Computed values

Formula	Space group	Theory	Result
hexagonal BaSr2Ag6	P6/mmm, hexagonal	DFT (r2SCAN)	mean Bader basin volume (Ba) 27.5 Å³; mean Bader basin volume (Sr) 21.2 Å³; mean Bader basin volume (Ag) 29.8 Å³
hexagonal Ta2BP	P6_3/mmc, hexagonal	DFT (r2SCAN)	mean Bader basin volume (Ta) 12.6 Å³; mean Bader basin volume (B) 12.4 Å³; mean Bader basin volume (P) 18.3 Å³
tetragonal RbNa3SnO4	I4_1/a, tetragonal	DFT (r2SCAN)	mean Bader basin volume (Rb) 26.5 Å³; mean Bader basin volume (Na) 9.2 Å³; mean Bader basin volume (Sn) 14.4 Å³; mean Bader basin volume (O) 21.0 Å³
monoclinic Ba3Pd3Zn	C2/m, monoclinic	DFT (r2SCAN)	mean Bader basin volume (Ba) 29.0 Å³; mean Bader basin volume (Pd) 30.6 Å³; mean Bader basin volume (Zn) 18.6 Å³
rhombohedral Ra3Mn2RuO9	R3m, rhombohedral	r²SCAN+U	mean Bader basin volume (Ra) 24.9 Å³; mean Bader basin volume (Mn) 6.7 Å³; mean Bader basin volume (Ru) 10.6 Å³; mean Bader basin volume (O) 12.5 Å³
triclinic C18H8B2N4O4	P-1, triclinic	r²SCAN+rVV10	mean Bader basin volume (C) 9.8 Å³; mean Bader basin volume (H) 6.5 Å³; mean Bader basin volume (B) 5.4 Å³; mean Bader basin volume (O) 16.5 Å³; mean Bader basin volume (N) 21.4 Å³
triclinic C16H14N2O3	P-1, triclinic	r²SCAN+rVV10	mean Bader basin volume (C) 10.1 Å³; mean Bader basin volume (H) 6.2 Å³; mean Bader basin volume (O) 16.6 Å³; mean Bader basin volume (N) 12.1 Å³
tetragonal MgZrCoRh	P4mm, tetragonal	DFT (r2SCAN)	mean Bader basin volume (Mg) 5.6 Å³; mean Bader basin volume (Zr) 13.3 Å³; mean Bader basin volume (Co) 20.5 Å³; mean Bader basin volume (Rh) 23.9 Å³
Hf2N	P42/mnm	DFT (r2SCAN)	mean Bader basin volume (Hf) 17.2 Å³; mean Bader basin volume (N) 11.7 Å³
Ra2La2Mn4O11	Cmmm	r²SCAN+U	mean Bader basin volume (Ra) 23.8 Å³; mean Bader basin volume (La) 17.2 Å³; mean Bader basin volume (Mn) 8.5 Å³; mean Bader basin volume (O) 12.4 Å³
orthorhombic lithium gallium disulfide	-	DFT (r2SCAN)	mean Bader basin volume (Li) 3.6 Å³; mean Bader basin volume (Ga) 12.5 Å³; mean Bader basin volume (S) 32.1 Å³
monoclinic La2Fe2O5S2	C2/m, monoclinic	DFT (r2SCAN)	mean Bader basin volume (La) 18.9 Å³; mean Bader basin volume (Fe) 9.4 Å³; mean Bader basin volume (O) 15.2 Å³; mean Bader basin volume (S) 25.2 Å³
O3-type potassium chromite	-	r²SCAN+U	mean Bader basin volume (K) 15.4 Å³; mean Bader basin volume (Cr) 8.1 Å³; mean Bader basin volume (O) 12.3 Å³
triclinic C10H10Br8N2Sn	P-1, triclinic	r²SCAN+rVV10	mean Bader basin volume (N) 13.3 Å³; mean Bader basin volume (H) 5.1 Å³; mean Bader basin volume (Sn) 14.6 Å³; mean Bader basin volume (C) 10.3 Å³; mean Bader basin volume (Br) 37.1 Å³
triclinic C14H12CuN6O2S2	P-1, triclinic	r²SCAN+rVV10	mean Bader basin volume (Cu) 10.0 Å³; mean Bader basin volume (C) 9.8 Å³; mean Bader basin volume (O) 16.8 Å³; mean Bader basin volume (N) 16.7 Å³; mean Bader basin volume (H) 5.0 Å³; mean Bader basin volume (S) 28.9 Å³
tetragonal Ti2VPtC	P4/mmm, tetragonal	DFT (r2SCAN)	mean Bader basin volume (Ti) 9.3 Å³; mean Bader basin volume (V) 10.3 Å³; mean Bader basin volume (Pt) 27.2 Å³; mean Bader basin volume (C) 11.9 Å³